Calculated properties

SnBr₄·5H₂O (No. 15) was studied in r²SCAN+rVV10, where its unit cell volume (80 atoms) equals 1070 Å³.
CdHg₂S₃ (No. 21) was studied in LDA, where its cell volume (Z = 4) equals 589.8 Å³.
Within HSE, LaYNi2O5 (Pm) is found to have a cell volume V of 220.4 Å³ and a number of formula units Z of 2.
Within r²SCAN, Cd₂N₃Ti₄ (No. 166) is found to have a unit-cell volume (hexagonal axes, Z = 3) of 342.9 Å³.
La3O2NBr2 (P3m1) was studied in r²SCAN+rVV10, where its cell volume V equals 180.7 Å³ and its number of atoms in the cell equals 8.
IrCu3 (C2/m) was studied in SevenNet-0 (machine-learned potential), where its volume of the unit cell (Z = 2) equals 101.0 Å³ and its volume per atom equals 12.62 Å³.
Ag₂HfRb₂S₄ (No. 21) was studied in TPSSh, where its unit cell volume equals 510.3 Å³, its number of formula units Z equals 2 and its volume per atom equals 28.35 Å³.
Within GGA-PBEsol, Ag₃I₂Na₃O₂ (No. 115) is found to have a unit cell volume (Z = 1) of 193.2 Å³.
Within r²SCAN+U, AsFe₆Li₁₀MnO₃₂P₇ (No. 1) is found to have a unit cell volume of 594.5 Å³, a number of formula units Z of 1 and a volume per atom of 10.43 Å³.
Within LDA, AlO₆SbSr₂ (No. 225) is found to have a unit cell volume of 460.4 Å³, a number of atoms in the cell of 40 and a volume per atom of 11.51 Å³.
B2 CoFe (No. 221) was studied in GGA-PBE, where its unit-cell volume (2 atoms) equals 22.94 Å³.
Within GGA-PBE, LaPd₂Si₃ (No. 191) is found to have a unit cell volume of 105.6 Å³ and a number of atoms in the cell of 6.